{"formula": "Lu1 Na1 Po2", "sg": "R-3m, no. 166", "xc": "vdW-DF-C09", "unit-cell volume (hexagonal axes, Z = 3) [Å³]": 383.5}
{"formula": "As1 Co3 Mg2", "sg": "R-3m, no. 166", "xc": "rev-vdW-DF2", "cell volume V (hexagonal axes) [Å³]": 241.1, "number of formula units Z": 3, "volume per atom [Å³]": 13.39}
{"formula": "Co4 Ga2 Mg1 V1", "sg": "P4/mmm, no. 123", "xc": "GGA-PBEsol", "unit cell volume [Å³]": 93.46, "number of atoms in the cell": 8}
{"formula": "Ga5PAsSb3", "sg": "R3m", "xc": "PET-OMat-S (machine-learned potential)", "unit-cell volume (hexagonal axes) [Å³]": 807.1, "number of formula units Z": 3}
{"formula": "NiSc2Se5", "sg": "P-3m1", "xc": "r²SCAN+rVV10", "volume of the unit cell (8 atoms) [Å³]": 179.0}
{"formula": "La1 Mg1 N3 Ni1", "sg": "I4mm, no. 107", "xc": "r²SCAN", "unit cell volume (Z = 4) [Å³]": 430.8}
{"formula": "A15 V3Sb", "sg": "Pm-3n", "xc": "r²SCAN", "conventional cell volume (Z = 2) [Å³]": 118.0}
{"formula": "germanium(IV) selenide", "sg": "C2/c, no. 15", "xc": "GGA-PBEsol", "unit cell volume (48 atoms) [Å³]": 1295, "volume per atom [Å³]": 26.97}